Computed values

chalcopyrite AgGaSe2 [I-42d] by MACE-MPA-0 (machine-learned potential) -> cell volume V (16 atoms) 413.6 Å³, volume per atom 25.85 Å³
O6SSiSr [No. 149] by PBEsol -> cell volume V (9 atoms) 99.33 Å³
Ag5PS4Cl2 [Amm2] by r2SCAN -> cell volume V (Z = 2) 516.7 Å³, volume per atom 21.53 Å³
S3Te5Ti4 [No. 8] by rev-vdW-DF2 -> cell volume V 596.2 Å³, number of atoms in the cell 24
barium zirconate [No. 194] by PBEsol -> cell volume V (Z = 6) 455.3 Å³, volume per atom 15.18 Å³
CSnTi2 MAX phase [No. 194] by r2SCAN -> cell volume V 119.1 Å³, number of atoms in the cell 8
MnNaO6WY [No. 4] by r2SCAN+U -> cell volume V 237.8 Å³, number of atoms in the cell 20
magnesium zinc scandium selenide (MgZnSc4Se8) [No. 216] by rev-vdW-DF2 -> cell volume V 1377 Å³, number of formula units Z 4
CaTi2N3 [Immm] by r2SCAN -> cell volume V (Z = 2) 142.9 Å³
intermetallic Cu2TlGa5 [No. 129] by r2SCAN -> cell volume V (Z = 2) 294.2 Å³, volume per atom 18.39 Å³
intermetallic Zr2WMoAl12 [No. 47] by EAM (force field) (remark: doubtful: it relaxed to a cell whose proportions differ from the given one's by over 8%) -> cell volume V 280.3 Å³, number of formula units Z 1
intermetallic YbNi4Zn [No. 216] by LDA -> cell volume V 292.4 Å³, number of atoms in the cell 24
Cd8Mg8SiTe32Zn15 [No. 81] by HSEsol -> cell volume V 1976 Å³, number of atoms in the cell 64
PdNi3Al4 [P4/mmm] by PBEsol -> cell volume V 99.04 Å³, number of formula units Z 1, volume per atom 12.38 Å³
barium strontium zirconium oxide (BaSr3Zr4O12) [No. 6] by HSE06 -> cell volume V (20 atoms) 280.8 Å³, volume per atom 14.04 Å³
intermetallic BaMgAu2Sn [No. 119] by PBEsol -> cell volume V 248.7 Å³, number of formula units Z 2
calcium ruthenium cobalt arsenide (CaRuCoAs2) [No. 119] by BEEF-vdW -> cell volume V 183.0 Å³, number of atoms in the cell 10
GeSi3W2 [No. 38] by AM05 -> cell volume V 163.6 Å³, number of formula units Z 2, volume per atom 13.63 Å³
GePS [Pnma] by r2SCAN -> cell volume V (Z = 8) 659.0 Å³, volume per atom 27.46 Å³
CuInOS [No. 12] by r2SCAN -> cell volume V 288.8 Å³, number of formula units Z 4, volume per atom 18.05 Å³
bct silicon [No. 139] by GFN1-xTB (tight binding) -> cell volume V 185.1 Å³, number of atoms in the cell 8, volume per atom 23.14 Å³
rubidium barium strontium chloride (Rb2BaSrCl6) [No. 14] by r2SCAN+rVV10 -> cell volume V (20 atoms) 688.2 Å³
Hf2GeSi3N8 [Pm] by MACE-MPA-0 (machine-learned potential) -> cell volume V 178.5 Å³, number of formula units Z 1
barium indium selenide (Ba3In2Se6) [No. 139] by vdW-DF-C09 -> cell volume V (22 atoms) 701.0 Å³